compound & symmetry & case & theory & S at carrier concentration 1e+18 cm⁻³ and T = 600 K [μV/K] & S at carrier concentration 1e+19 cm⁻³ and T = 600 K [μV/K] & S at carrier concentration 1e+20 cm⁻³ and T = 600 K [μV/K] \\
\hline
KNaO₄S & P3̄m1 & n-type conduction & HSE06 + spin-orbit coupling & -503 & -307 & -131 \\